Gd2MgCu (Fm-3m) was studied in PBE, where its cell volume equals 396.3 Å³ and its number of atoms in the cell equals 16.

VNi5 (C2/m, monoclinic) was studied in HSE06, where its unit-cell volume equals 127.9 Å³, its number of atoms in the cell equals 12 and its volume per atom equals 10.66 Å³.

CoNiCu (I4mm, tetragonal) was studied in EAM (force field), where its unit-cell volume equals 67.61 Å³, its number of formula units Z equals 2 and its volume per atom equals 11.27 Å³.

Within PBEsol, Cu3AuTe2 (I4_132, cubic) is found to have a conventional cell volume of 889.4 Å³ and a number of atoms in the cell of 48.

Li2MoO3 (P-1, triclinic) was studied in r2SCAN+U, where its unit cell volume (Z = 6) equals 341.3 Å³ and its volume per atom equals 9.480 Å³.

HfAu4 (I4/m, tetragonal) was studied in r2SCAN, where its volume of the conventional unit cell equals 178.2 Å³, its number of atoms in the cell equals 10 and its volume per atom equals 17.82 Å³.

Within PBEsol+D3, L-SbOF (Pnma, orthorhombic) is found to have a unit cell volume of 187.4 Å³ and a number of atoms in the cell of 12.

Within PBE, In2Sc3Al3N8 (Pm) is found to have a unit-cell volume (16 atoms) of 212.5 Å³.

ZrWTi2Si4 (Pmm2, orthorhombic) was studied in PBE, where its conventional cell volume equals 127.1 Å³ and its number of atoms in the cell equals 8.

wurtzite GeSi was studied in r2SCAN, where its cell volume V equals 85.20 Å³, its number of formula units Z equals 2 and its volume per atom equals 21.30 Å³.

Within PBE+D3(BJ), ordered Hf0.75Zr0.25Se2 (P2/m, monoclinic) is found to have a unit cell volume of 290.9 Å³, a number of atoms in the cell of 12 and a volume per atom of 24.24 Å³.

TiNbMo3Al (Amm2) was studied in PBEsol, where its volume of the unit cell (Z = 2) equals 186.2 Å³.